DFT results

Within GGA-PBE, CsAgCl2 (P4/nmm) is found to have a cell volume V (8 atoms) of 263.0 Å³ and a volume per atom of 32.87 Å³. monoclinic Rb<sub>2</sub>Cr<sub>4</sub>O<sub>13</sub> (P2<sub>1</sub>/c, no. 14) was studied in r2SCAN meta-GGA, where its cell volume V (76 atoms) equals 1287 Å³.